{"compound": "CrB-type HfAl", "space_group": "Cmcm", "method": "PBEsol+SOC", "root-mean-square Fermi velocity [×10⁶ m/s]": 0.52, "Allen–Dynes logarithmically averaged phonon energy [meV]": 13, "Allen–Dynes root-mean-square phonon frequency ω2 [meV]": 18, "λ⟨ω²⟩ [meV²]": 140, "λ-weighted median phonon energy [meV]": 12, "highest phonon energy ħω_max [meV]": 50}
{"compound": "Tm2Au2Sn", "space_group": "P42/mnm", "method": "DFT-r2SCAN", "root-mean-square Fermi velocity [×10⁶ m/s]": 0.57, "Allen–Dynes logarithmically averaged phonon energy [meV]": 7.5, "Allen–Dynes root-mean-square phonon frequency ω2 [meV]": 9.1, "λ⟨ω²⟩ [meV²]": 34, "λ-weighted median phonon energy [meV]": 7.7, "highest phonon energy ħω_max [meV]": 19}